First-principles data

## Hf₉Os₄Si in No. 194
DFT-r2SCAN results
volume of the conventional unit cell (28 atoms): 532.0 Å³

## ZrTi₂W in No. 123
WC results
volume of the conventional unit cell: 70.10 Å³
number of formula units Z: 1

## AlB3N4 in Pmm2
GFN1-xTB (tight binding) results
remark: doubtful: it relaxed to a cell whose proportions differ from the given one's by over 8%
volume of the conventional unit cell (8 atoms): 92.14 Å³

## LiMg6B2 in P3m1
DFT-PBEsol results
volume of the conventional unit cell (18 atoms): 313.9 Å³

## Mn₉Pd₁₀Pb in No. 83
DFT-r2SCAN results
volume of the conventional unit cell: 305.4 Å³
number of atoms in the cell: 20

## TiP₂S₆ in No. 146
rVV10 results
volume of the conventional unit cell (hexagonal axes, 27 atoms): 608.1 Å³

## SrSnF₆ in No. 148
SOGGA11 results
remark: doubtful
volume of the conventional unit cell (hexagonal axes): 427.0 Å³
number of formula units Z: 3
volume per atom: 17.79 Å³

## YPtAgAu in No. 216
DFT-r2SCAN results
volume of the conventional unit cell: 311.2 Å³
number of atoms in the cell: 16
volume per atom: 19.45 Å³

## Sr₂CuO₄ in No. 139
SCAN+rVV10 results
volume of the conventional unit cell (14 atoms): 180.3 Å³

## YAlO3 in R-3c
DFT (LDA) results
volume of the conventional unit cell (hexagonal axes): 291.0 Å³
number of atoms in the cell: 30

## Mo₃Co₂C in No. 213
DFT-PBE results
volume of the conventional unit cell (Z = 4): 299.0 Å³

## BaNiSn in No. 62
DFT-r2SCAN results
volume of the conventional unit cell: 300.7 Å³
number of formula units Z: 4